RbMg4Bi2As in P4/mmm by r2SCAN+rVV10 => volume of the unit cell (Z = 1) 235.7 Å³
Ca7GeTe8F48 in R3m by r2SCAN0 => unit cell volume (hexagonal axes, 192 atoms) 3681 Å³
In$_3$Al$_2$AsSb$_4$ in #160 by PBE => unit cell volume (hexagonal axes, 30 atoms) 983.5 Å³
Au in Fm-3m by PBEsol => cell volume V 69.05 Å³, number of atoms in the cell 4
Ba$_3$SiO$_3$ in #64 by r2SCAN => unit-cell volume (Z = 16) 2445 Å³
BaAl$_2$AgSi in #107 by SOGGA => volume of the unit cell 212.0 Å³, number of formula units Z 2
hexagonal molybdenum phosphide by PW91 => volume of the conventional unit cell (Z = 1) 29.25 Å³
ZnBeSe2 in P-4m2 by r2SCAN => volume of the conventional unit cell 79.48 Å³, number of formula units Z 1
Ti$_2$VCN$_2$ in #8 by PBEsol => unit cell volume (12 atoms) 113.0 Å³
bismuth oxyselenide in #139 by AM05 => cell volume V (10 atoms) 183.2 Å³
Mg2Pd4Si in P4/mmm by r2SCAN => unit cell volume (Z = 1) 108.9 Å³
B3 zinc oxide by optB86b-vdW => volume of the conventional unit cell (8 atoms) 96.64 Å³
C$_{18}$H$_{22}$Al$_2$O$_4$Se$_2$ in #2 by r2SCAN+D3(BJ) => unit cell volume (Z = 1) 514.7 Å³, volume per atom 10.72 Å³
Ti$_2$AgC in #166 by r2SCAN => unit cell volume (hexagonal axes) 169.6 Å³, number of formula units Z 3
Ba$_2$TbO$_3$I in #129 by r2SCAN+rVV10 => volume of the unit cell (Z = 2) 318.9 Å³
zinc-blende GaP in F-43m by r2SCAN => cell volume 162.0 Å³, number of atoms in the cell 8
Ba2Pd4Zn3In in P-4m2 by r2SCAN => unit cell volume (10 atoms) 218.5 Å³, volume per atom 21.85 Å³
Ag$_3$Ga$_2$AlSeS$_5$ in #1 by PET-OMat-S+D3(BJ) (machine-learned potential) => cell volume 518.7 Å³, number of formula units Z 2
C$_{16}$H$_{16}$N$_2$O$_2$S$_2$ in #15 by r2SCAN+rVV10 => cell volume V 1528 Å³, number of formula units Z 4, volume per atom 10.05 Å³
zinc-blende SiGe by PW91 => unit-cell volume 177.0 Å³, number of formula units Z 4
Al₁₃MgNaTe₂₀ in P1, #1 by r2SCAN+rVV10 => unit-cell volume (Z = 1) 1119 Å³
rock-salt hafnium nitride in #225 by LDA => unit-cell volume (8 atoms) 89.22 Å³, volume per atom 11.15 Å³
Pt$_7$Cu$_5$ in #25 by r2SCAN => cell volume (12 atoms) 166.1 Å³, volume per atom 13.84 Å³
WPt$_3$Ni in #15 by PBEsol => unit cell volume (Z = 4) 283.5 Å³, volume per atom 14.18 Å³
Sr$_2$LuWO$_6$ in #12 by r2SCAN => unit cell volume (Z = 2) 271.7 Å³
NbO₁₀PSb₂ in Pm, #6 by SevenNet-l3i5 (machine-learned potential) => cell volume V (Z = 1) 202.7 Å³
rock-salt potassium hydride by PBEsol => unit-cell volume 176.0 Å³, number of formula units Z 4
Ca$_2$(O$_2$)Cl$_2$ in #12 by r2SCAN+rVV10 => unit cell volume (12 atoms) 235.1 Å³
rhombohedral Sb in R-3m by MACE-MPA-0 (machine-learned potential) (remark: doubtful: it relaxed to a cell whose proportions differ from the given one's by over 8%) => cell volume (hexagonal axes) 194.2 Å³, number of atoms in the cell 6
ZrNbO3N in P21/c by HSE06 => unit cell volume 256.1 Å³, number of atoms in the cell 24
lithium gallate in #194 by vdW-DF-cx => cell volume (Z = 2) 89.40 Å³
CdGeN2 in Pna21 by r2SCAN => unit cell volume (16 atoms) 209.9 Å³, volume per atom 13.12 Å³